[r²SCAN] VFe5S8 (Pm), (001)-plane biaxial strain: -2.4%, cell clamped out of plane: mean nearest-neighbour (NN) spacing = 2.188 Å, smallest first-neighbour distance of sulfur = 2.123 Å, maximum first-shell S–neighbour separation r_max = 2.381 Å
[HSE] Pb3HgSSe3 (Pm), on the lattice of Cd3HgSSe3: mean nearest-neighbour (NN) spacing = 2.703 Å, average of the 4 shortest interatomic distances from the Pb site = 2.962 Å
[r²SCAN] Ir2CuZn3 (Cmmm), cell parameters taken from Ir2AuZn3: mean nearest-neighbour (NN) spacing = 2.598 Å, average of the 14 shortest interatomic distances from the Cu site = 2.803 Å
[r²SCAN] InTaO4 (Cmmm), +4.5% shear strain between [010] and [100]: mean nearest-neighbour (NN) spacing = 2.005 Å, smallest first-neighbour distance of indium = 2.120 Å, maximum first-shell In–neighbour separation r_max = 2.227 Å
[r²SCAN] CoBiS (Pmn21), (010)-plane biaxial strain: +2.25%, cell clamped out of plane: mean nearest-neighbour (NN) spacing = 2.420 Å, smallest first-neighbour distance of cobalt = 2.327 Å, maximum first-shell Co–neighbour separation r_max = 2.608 Å
[r²SCAN] Cd2Sn2STe3 (P4/mmm), cell parameters taken from Pb2Sn2STe3: mean nearest-neighbour (NN) spacing = 3.029 Å, average of the 6 shortest interatomic distances from the Cd site = 3.176 Å
[GGA-PBEsol] PdCu2F5 (C2/m), on the lattice of PdAg2F5: mean nearest-neighbour (NN) spacing = 1.925 Å
[GGA-PBEsol] Ta3Mn8Mg (P3m1), cell parameters taken from Ta3Mn8Zn: mean nearest-neighbour (NN) spacing = 2.447 Å, average of the 16 shortest interatomic distances from the Mg site = 2.787 Å
[GGA-PBEsol] WZrO4 (Imm2), cell parameters taken from WMoO4: mean nearest-neighbour (NN) spacing = 1.885 Å, average of the 5 shortest interatomic distances from the Zr site = 2.000 Å
[r²SCAN] HgCd3S3Te (R3m), cell parameters taken from HgZn3S3Te: mean nearest-neighbour (NN) spacing = 2.436 Å, average of the 4 shortest interatomic distances from the Cd site = 2.435 Å
[r²SCAN] Zr2NbRh (P4/mmm), cell parameters taken from Zr2NbAu: mean nearest-neighbour (NN) spacing = 2.941 Å, average of the 14 shortest interatomic distances from the Rh site = 3.133 Å
[r²SCAN] MnO (P63mc), cell parameters taken from CdO: mean nearest-neighbour (NN) spacing = 2.172 Å, average of the 4 shortest interatomic distances from the Mn site = 2.196 Å
[r²SCAN] Hf4GaSe8 (F-43m), cell parameters taken from Hf4GaS8: mean nearest-neighbour (NN) spacing = 2.505 Å, mean first-shell distance at the Se site = 2.610 Å
[GGA-PBEsol] Si3C2Ge (Cm), (001)-plane biaxial strain: +1.5%, cell clamped out of plane: mean nearest-neighbour (NN) spacing = 1.990 Å, smallest first-neighbour distance of carbon = 1.892 Å, maximum first-shell C–neighbour separation r_max = 2.062 Å
[r²SCAN] Y4Au3Zn (P4/mmm), (110) surface plane, film thickness 12.6 Å: mean nearest-neighbour (NN) spacing = 3.004 Å, separation of the film's two opposite outermost atomic planes = 10.19 Å, separation of the closest pair of atoms = 2.933 Å
[GGA-PBEsol] Fe2CoPdNi4 (P4/mmm), cell parameters taken from Fe2PtPdNi4: mean nearest-neighbour (NN) spacing = 2.521 Å, average of the 12 shortest interatomic distances from the Co site = 2.526 Å